* C$_{13}$H$_{13}$N$_{3}$O$_{3}$ (space group P-1, triclinic): r2SCAN+rVV10 energy of formation -0.10 eV per atom
* Na$_{4}$Cd$_{3}$PuO$_{8}$ (space group R-3m, rhombohedral): r2SCAN energy of formation -1.83 eV per atom
* Ti5Ru6In (space group Immm): r2SCAN energy of formation -0.72 eV per atom
* Sr2Ag2Al (space group Immm): PBEsol energy of formation -0.28 eV per atom